With HSE06, we obtain for SrMgPF (P4/nmm) a magnetic moment of 0.00 μB per formula unit.

Calculations on GdVO4 (P4/nbm) with MGGAC (remark: other calculations of this phase find no net moment) yield a magnetic moment of 7.00 μB per formula unit.